[r²SCANh] Mn15Si26 (I-42d): volume of the conventional unit cell = 1965 Å³, number of formula units Z = 4